[r2SCAN, against HSE06's band edges] Ga2BAs3 [Cc], interstitial H: defect's donor level, below the conduction-band bottom = 1.09 eV, defect's deepest level, from the nearer band edge = 0.49 eV, defect's acceptor level, above the valence-band top = 0.49 eV, formation energy of interstitial H⁺ at the valence-band top = 1.67 eV
[r2SCAN, against HSE06's band edges] SiB3 [Imma], As on Si's site: defect's donor level, below the conduction-band bottom = 0.22 eV, defect's deepest level, from the nearer band edge = 0.22 eV
[r2SCAN, against HSE06's band edges] chalcopyrite copper indium selenide [I-42d, no. 122], interstitial S: defect's donor level, below the conduction-band bottom = 0.50 eV, defect's deepest level, from the nearer band edge = 0.25 eV
[a hydrogen-like model (on r2SCAN's band mass)] Ag2ZnIn2S5 [Cm, no. 8], interstitial H (remark: a hydrogen-like estimate): defect's donor level, below the conduction-band bottom = 0.02 eV, defect's deepest level, from the nearer band edge = 0.02 eV
[r2SCAN, against HSE06's band edges] MgCdSi2P4 [I-4], As on Si's site: defect's donor level, below the conduction-band bottom = 0.49 eV, defect's acceptor level, above the valence-band top = 2.05 eV, defect's deepest level, from the nearer band edge = 0.49 eV, peak of the defect's emission = 1.40 eV, defect's classical barrier to capture = 2.24 eV
[r2SCAN, against HSE06's band edges] ZnHfN2 [P3m1, no. 156], interstitial F: defect's donor level, below the conduction-band bottom = 2.49 eV, defect's acceptor level, above the valence-band top = 0.86 eV, defect's deepest level, from the nearer band edge = 0.86 eV
[r2SCAN, against HSE06's band edges] Cu6Zn3Sn3Se4S8 [Cm], Co on Cu's site: defect's donor level, below the conduction-band bottom = 0.08 eV, defect's deepest level, from the nearer band edge = 0.08 eV
[a hydrogen-like model (on r2SCAN's band mass)] AgCuCdGeSe4 [I-4], interstitial Na (remark: a hydrogen-like estimate): defect's donor level, below the conduction-band bottom = 0.01 eV, defect's deepest level, from the nearer band edge = 0.01 eV
[r2SCAN, against HSE06's band edges] Mg2GeSiN4 [Pmn2_1, no. 31], interstitial Na: defect's donor level, below the conduction-band bottom = 0.39 eV, defect's deepest level, from the nearer band edge = 0.39 eV
[r2SCAN, against HSE06's band edges] MgGa2O4 [P4122], N on O's site: defect's donor level, below the conduction-band bottom = 3.47 eV, defect's acceptor level, above the valence-band top = 2.54 eV, depth of N's deepest level = 2.21 eV
[a hydrogen-like model (on r2SCAN's band mass)] 3C-SiC [F-43m], interstitial Li (remark: a hydrogen-like estimate): defect's donor level, below the conduction-band bottom = 0.04 eV, defect's deepest level, from the nearer band edge = 0.04 eV
[r2SCAN, against HSE06's band edges] MgZn2S3 [Cmc2_1, no. 36], Cu dopant on a Zn site: defect's donor level, below the conduction-band bottom = 3.43 eV, defect's deepest level, from the nearer band edge = 1.41 eV, height of Cu's acceptor level above the valence-band top = 1.41 eV